Calculated properties

Task: estimate the PET-OMat-S (machine-learned potential) result for ordered In0.75Ga0.25As0.5Sb0.5 [Pmm2] (uniaxially strained by +1% along [010]).
Answer: atomic volume 31.6 Å3/atom

Task: estimate the r2SCAN result for Li2BeCl4 [I-42m].
Answer: Cl 3p PDOS per atom integrated over occupied states 5.5 and occupied Cl 3p band center relative to the valence band maximum -1.22 eV

Task: estimate the optPBE-vdW result for Rb2MgCl2Br2 [I4/mmm] (remark: without LO-TO splitting).
Answer: highest optical phonon frequency at Γ 253 cm^-1

Task: estimate the r2SCAN result for Sc3Co8In [P3m1].
Answer: bulk resistivity times mean free path along the axis where the product is largest 16.3 ×10⁻¹⁶ Ω m² and spin polarization of the current 28 %